{"formula": "Sr₇CaAs₄", "sg": "R3m", "xc": "HISS", "conventional cell volume (hexagonal axes, 36 atoms) [Å³]": 1606, "volume per atom [Å³]": 44.62}
{"formula": "C13H18N4O3S", "sg": "P-1", "xc": "r2SCAN+rVV10", "unit cell volume [Å³]": 709.8, "number of atoms in the cell": 78}
{"formula": "HfNbCN", "sg": "R3m", "xc": "r2SCAN meta-GGA", "cell volume (hexagonal axes) [Å³]": 137.7, "number of formula units Z": 3, "volume per atom [Å³]": 11.47}
{"formula": "Mg3NP", "sg": "Pm-3m", "xc": "r2SCAN+SOC", "conventional cell volume (Z = 1) [Å³]": 71.57, "volume per atom [Å³]": 14.31}
{"formula": "CaTiN₂", "sg": "Pmmn", "xc": "r2SCAN meta-GGA", "unit-cell volume (8 atoms) [Å³]": 106.8, "volume per atom [Å³]": 13.35}
{"formula": "WAlO₄", "sg": "C2/m", "xc": "r2SCAN meta-GGA", "unit cell volume (Z = 4) [Å³]": 238.5}
{"formula": "SrNi₂B₂C", "sg": "I4/mmm", "xc": "r2SCAN meta-GGA", "unit-cell volume [Å³]": 138.6, "number of formula units Z": 2}
{"formula": "Mg₂Hf₂Pd", "sg": "I4/mmm", "xc": "optB88-vdW", "unit-cell volume [Å³]": 202.8, "number of formula units Z": 2}
{"formula": "MoReO₄Cl₂", "sg": "P2₁/m", "xc": "r2SCAN+rVV10", "cell volume [Å³]": 335.4, "number of formula units Z": 2}
{"formula": "Li₂CaPbO₄", "sg": "I-42m", "xc": "RPBE", "volume of the conventional unit cell [Å³]": 221.7, "number of formula units Z": 2}
{"formula": "rock-salt niobium carbide", "xc": "DFT (PBEsol)", "volume of the conventional unit cell [Å³]": 88.11, "number of atoms in the cell": 8}
{"formula": "Mo₂Co₆P₃", "sg": "Pmmn", "xc": "r2SCAN meta-GGA", "unit cell volume (Z = 2) [Å³]": 251.7, "volume per atom [Å³]": 11.44}